{"formula": "Si₃GeC₄", "sg": "P-43m, No. 215", "xc": "RPA@r2SCAN", "energy of mixing from SiC and GeC in the F-43m structure [meV/atom]": 2.692}